| Crystal | Symmetry | System | Functional | Remark | Result |
|---|---|---|---|---|---|
| m-ZrO2 | - | Al substituting for Zr neighboring Mg substituting for Zr (Al_Zr–Mg_Zr) | r2SCAN | the host may rearrange around Al_Zr–Mg_Zr(0) | binding energy (positive if they attract) (Al_Zr(0) + Mg_Zr(0) → Al_Zr–Mg_Zr(0)) 1.04 eV |
| ZnGa2Te2Se2 | P1 | - | r2SCAN+rVV10 | - | mean phonon frequency (Zn) 141 cm-1; mean phonon frequency (Ga) 170 cm-1; mean phonon frequency (Te) 114 cm-1; mean phonon frequency (Se) 149 cm-1 |